Calculated properties

## PdAu<sub>2</sub>Sn<sub>2</sub> (001) surface (C2/c, monoclinic), 6.6 Å thick film
rev-vdW-DF2 results
work function: 4.3 eV

## YCuPb (P6<sub>3</sub>mc, hexagonal), holes
HSE06+SOC results
Seebeck coefficient (1e+18 cm⁻³ doping, 600 K): -27 μV K⁻¹
Seebeck coefficient (1e+19 cm⁻³ doping, 600 K): -27 μV K⁻¹
Seebeck coefficient (1e+20 cm⁻³ doping, 600 K): -26 μV K⁻¹
Seebeck coefficient (1e+21 cm⁻³ doping, 600 K): 14 μV K⁻¹

## bilayer with MoSe<sub>2</sub> on top of BiTeCl
r2SCAN+rVV10 results
remark: unreliable, as it has next to no gap
binding energy between the layers: 12.27 meV/Å²
van der Waals gap: 3.371 Å
dipole-induced potential step at the interface: -0.024 eV

## Cd<sub>3</sub>MgSe<sub>4</sub> (R3m, rhombohedral)
HSE06 hybrid DFT results
mass per unit volume: 4.965 g/cm^3
average nearest-neighbor distance: 2.627 Å
lattice parameter along the a axis: 4.313 Å
cell length c: 42.20 Å
mean nearest-neighbour (NN) distance of selenium for a coordination number of 4: 2.640 Å

## wurtzite AlN (P63mc)
r2SCAN meta-GGA results
powder SHG coefficient: 1.56 pm/V
max. d<sub>SHG</sub> (all polarizations parallel): 3.64 pm/V
Miller δ: 0.048 pm/V

## lithium aluminum selenide (Pna21)
r2SCAN meta-GGA results
elastic constant C<sub>11</sub>: 69.7 GPa
elastic constant C<sub>12</sub>: 31.8 GPa
elastic constant C<sub>13</sub>: 21.5 GPa
elastic constant C<sub>22</sub>: 58.6 GPa
elastic constant C<sub>23</sub>: 24.1 GPa
elastic constant C<sub>33</sub>: 75.8 GPa

## SrCoMoN<sub>3</sub> (P2<sub>1</sub>/c, monoclinic)
r2SCAN meta-GGA results
remark: the magnetic order is undecided
magnetic moment: 0.0 Bohr magnetons per atom

## BaRhGa<sub>6</sub> (P4/mmm, tetragonal)
r2SCAN meta-GGA results
theoretical E<sub>g</sub>: 0.0 eV

## HfTiPd<sub>2</sub>Cu<sub>2</sub>In<sub>2</sub> (P-4m2, tetragonal)
r2SCAN meta-GGA results
principal component of the electric field gradient at the copper site: -0.23 ×10²¹ V/m²
η of the EFG at Cu: 0.28
magnitude of the Cu quadrupole coupling constant: 1.24 MHz
highest NQR transition frequency for Cu: 0.630 MHz

## Y<sub>3</sub>Mg<sub>2</sub>Ru (Cmmm, orthorhombic)
r2SCAN meta-GGA results
K<sub>0</sub>: 56 GPa

## RbGaCr<sub>2</sub>O<sub>8</sub> (C2/m, monoclinic), Ba substitutional on Rb
r2SCAN with HSE06 band edges results
remark: further charges may be stable
full width at half maximum of the emission band at 300 K for hole capture at charge 0: 0.65 eV

## HgI<sub>2</sub> (001) with a TiH<sub>2</sub> (101) overlayer
r2SCAN+rVV10 results
minimum interfacial distance: 2.89 Å
interfacial dipole shift: -0.33 eV

## Ta<sub>4</sub>Rh<sub>5</sub> (I4/mmm, tetragonal)
r2SCAN meta-GGA results
reflectivity (450 nm): 57 %
reflectivity (550 nm): 57 %
reflectivity (633 nm): 56 %
reflectivity (650 nm): 55 %

## Li<sub>4</sub>CoF<sub>6</sub> (Cmcm, orthorhombic)
r2SCAN+U results
Co 3d orbital occupancy per atom: 7.1
cobalt 3d band centre (filled states only, valence band top at zero): -2.27 eV
F 2p orbital occupancy per atom: 5.8
fluorine 2p band centre (filled states only, valence band top at zero): -3.08 eV

## Ag<sub>2</sub>TeSe<sub>2</sub>S (Cc, monoclinic), holes
HSE06+SOC results
Seebeck coefficient (1e+18 cm⁻³ doping, 600 K): 633 μV K⁻¹
Seebeck coefficient (1e+19 cm⁻³ doping, 600 K): 436 μV K⁻¹
Seebeck coefficient (1e+20 cm⁻³ doping, 600 K): 246 μV K⁻¹
Seebeck coefficient (1e+21 cm⁻³ doping, 600 K): 95 μV K⁻¹

## Sr<sub>2</sub>RhCu<sub>3</sub>Ge<sub>4</sub> (P-4m2, tetragonal)
r2SCAN meta-GGA results
ħω_p (intraband, unscreened): 5.01 eV
smallest principal Drude plasma energy ħω_p: 2.14 eV
lowest-energy plasmon: 13.86 eV
−ε<sub>1</sub>/ε<sub>2</sub> at 633 nm: 0.83
solar energy absorption of an opaque layer: 35 %
luminous transmittance T<sub>lum</sub> for a 10 nm thin film: 42 %

## Rh<sub>2</sub>PdGa<sub>2</sub> (P4/mbm, tetragonal)
r2SCAN meta-GGA results
density of states at the Fermi level: 0.39 per eV per atom

## alpha-cristobalite SiO<sub>2</sub>, T/K = 300
r2SCAN meta-GGA results
isochoric heat capacity per unit volume: 1.71 MJ/(m³ K)

## La3Pd2Si2N3 (I4/mmm), (100) surface, 7.7 Å film
r2SCAN meta-GGA results
average nearest-neighbor distance: 2.138 Å
extent of the slab's atomic coordinates along the surface normal: 6.341 Å
shortest interatomic distance: 1.732 Å

## C<sub>26</sub>H<sub>14</sub>Cl<sub>2</sub>N<sub>2</sub>O<sub>4</sub> (P-1, triclinic)
r2SCAN+rVV10 results
electron DOS effective mass: 5.1 m_e
300 K effective density of conduction-band states N<sub>C</sub>: 2.9e+20 per cm³
CB1–CB2 separation: 0.49 eV
hole eff. mass: 3.3 m_e
density-of-states mass m<sub>d</sub>* for holes: 3.4 m_e
effective density of states in the valence band at 300 K: 1.6e+20 per cm³

## Pr2AuP3 (Pnma), (101) surface, ending in half a plane of P over P
r2SCAN meta-GGA results
displacement of surface phosphorus atoms away from the middle of the slab: -0.28 Å

## KNH<sub>2</sub>SeO<sub>3</sub> (P2<sub>1</sub>/c, monoclinic)
r2SCAN+rVV10 results
in-plane effective electron mass m*<sub>e</sub>,∥: 0.61 m_e
electron DOS effective mass: 0.58 m_e
300 K effective density of conduction-band states N<sub>C</sub>: 1.1e+19 per cm³
CB1–CB2 separation: 1.15 eV
hole eff. mass: 15 m_e
hole eff. mass (in-plane): 14 m_e

## Ag<sub>2</sub>MgNiF<sub>6</sub> (Fm-3m, cubic)
r2SCAN+U results
magnetic moment: 0.0 Bohr magnetons per atom

## K<sub>3</sub>TlMn<sub>2</sub>Br<sub>8</sub> (P-3m1, trigonal)
r2SCAN+U+rVV10 results
enthalpy of formation: -1.4 eV/atom

## Sc<sub>2</sub>SnGe (P2<sub>1</sub>/m, monoclinic)
r2SCAN meta-GGA results
cell volume per atom: 21 A^3/atom

## KScSe<sub>2</sub> (P-3m1, trigonal)
optB88-vdW results
enthalpy of formation: -1.7 eV/atom

## GdRu<sub>2</sub>Ge<sub>2</sub> (101) surface (I4/mmm, tetragonal), terminated by Ge over Ru
r2SCAN meta-GGA results
work function: 4.7 eV

## Rb<sub>2</sub>PtI<sub>4</sub>Cl<sub>2</sub> (C2/m, monoclinic)
r2SCAN+rVV10 results
energy offset between the first and second valence bands: 0.33 eV

## Ba2OS (Pnma)
r2SCAN+rVV10 results
average Ba Bader charge: 1.45 e
average O Bader charge: -1.47 e
average S Bader charge: -1.44 e

## FeScTaO<sub>5</sub> (P2<sub>1</sub>/c, monoclinic)
r2SCAN+U results
maximum magnetic moment on an individual atom: 3.40 μ_B
μ<sub>0M</sub>: 0.00 T
min(E<sub>non</sub>-FM) − E<sub>FM</sub>: -11 meV per magnetic atom

## BaRu<sub>2</sub>SiP (I4mm, tetragonal)
PET-OMat-S (machine-learned potential) results
remark: without LO-TO splitting
highest optical phonon frequency at Γ: 382 cm⁻¹

## NaBiTi<sub>2</sub>O<sub>6</sub> (P4mm, tetragonal), Sn substitutional on Bi, 1 in every 4 substituted
GGA-PBEsol results
net spin magnetisation per cell: 1 μ_B
maximum local spin moment: 0.190 μ_B